Calculated properties

Al₂Mg₂S₃Te₂ in No. 164, at 1.5 GPa
functional: HSE06+BSE
index of refraction n at a wavelength of 589 nm accounting for electron-hole attraction: 2.766

aluminum gallium nitride Al₃GaN₄ in No. 186
functional: G0W0+BSE
index of refraction n at a wavelength of 589 nm accounting for electron-hole attraction: 2.138

calcium silver rhodium hydride CaAgRhH₆ in No. 216, -1.5% axial strain in the [001] direction
functional: HSE06+BSE
index of refraction n at a wavelength of 589 nm accounting for electron-hole attraction: 2.482

MgTe in F-43m, +1.2% uniaxial strain along [110]
functional: HSE06+BSE
index of refraction n at a wavelength of 589 nm accounting for electron-hole attraction: 2.760

barium zirconium oxide BaZrO₃ in No. 11, in the unit cell of BaTiO₃
functional: HSE06+BSE
index of refraction n at a wavelength of 589 nm accounting for electron-hole attraction: 1.955

GeSi5C6 in P3m1
functional: G0W0+BSE
index of refraction n at a wavelength of 589 nm accounting for electron-hole attraction: 2.622